Calculated properties

Al3Zr7N11 (P31m, no. 157), wavelength: 555, thickness: 200
functional: r²SCAN, from the optical spectrum
Drude plasma energy ħω_p: 2.08 eV

BaTaO3 (Pm-3m, no. 221)
functional: r²SCAN, from the optical spectrum
Drude plasma energy ħω_p: 4.84 eV

Sn2SbO6 (P42/mnm, no. 136)
functional: r²SCAN+rVV10, from the optical spectrum
Drude plasma energy ħω_p: 2.68 eV